Calculated properties

Formula & Space group & Method & Remark & Highest zone-center phonon frequency [cm-1] \\
\hline
CaCoTeO$_5$ & C2/c & r2SCAN+U & without LO-TO splitting & 788 \\